compound	space group	functional	remark	⟨dNN⟩ (Sn site, 4-fold coordination) [Å]
Sn3ZnO4 (tin zinc oxide)	Pm	r²SCAN	doubtful: the result may have an error that comes from the set-up or the analysis	2.380